Computed values

hybrid DFT (HSE06) predicts that K₃AgMg₄(AsO₄)₂(PO₄)₂·4H₂O in P1 has a volume of the unit cell of 458.8 Å³ and a number of formula units Z of 1.
DFT (r2SCAN) gives K2AgAuO4 in Immm a conventional cell volume of 300.8 Å³ and a number of atoms in the cell of 16.
PBE+D3 gives CuPt-ordered In₂PAs a unit cell volume (hexagonal axes) of 331.7 Å³ and a number of formula units Z of 3.
DFT (r2SCAN) gives YCoTe in F-43m a unit cell volume (Z = 4) of 246.1 Å³.